r²SCAN gives YGe3N3 (P1) a volume of the unit cell (77 atoms) of 1191 Å³.

MACE-MPA-0 (machine-learned potential) gives Ni2CoGaO6 (R3) a cell volume (hexagonal axes) of 286.7 Å³ and a number of atoms in the cell of 30.

rSCAN gives CrB-type VB a cell volume of 71.84 Å³ and a number of atoms in the cell of 8.

LDA predicts that HfNbO4 (I41/amd) has a cell volume (Z = 4) of 243.0 Å³.

PBE gives InGaAl2N4 (Ama2) a conventional cell volume of 387.4 Å³ and a number of formula units Z of 4.

r²SCAN predicts that La2Rh5B4 (Fmmm) has a unit cell volume (44 atoms) of 627.4 Å³.

r²SCAN predicts that Sr3PBr3 (Pm-3m) has a unit-cell volume (7 atoms) of 238.2 Å³.

LAK predicts that WMoN2 (P-6m2) has a volume of the unit cell of 82.14 Å³ and a number of atoms in the cell of 8.

PBEsol gives GaSiO3 (P-31m) a unit cell volume (10 atoms) of 115.8 Å³.

PBEsol predicts that Pb2SSe (R-3m) has a cell volume V (hexagonal axes, 12 atoms) of 324.4 Å³.

r2SCAN+rVV10 predicts that Cs2Cu3Se3 (Cm) has a volume of the conventional unit cell (Z = 2) of 413.9 Å³.

r2SCAN+rVV10 gives RbBaBr3 (R3c) a unit cell volume (hexagonal axes, 30 atoms) of 1306 Å³.

PBE predicts that Be2MnF6 (I-42m) has a volume of the unit cell of 812.2 Å³, a number of atoms in the cell of 36 and a volume per atom of 22.56 Å³.

r²SCAN gives Ti3VCN3 (P4mm) a unit-cell volume (Z = 1) of 75.30 Å³.

r²SCAN predicts that Sr3Si2O7 (P21/c) has a volume of the unit cell (48 atoms) of 733.9 Å³.

r²SCAN gives KClO4 (P41212) a unit cell volume (24 atoms) of 352.1 Å³.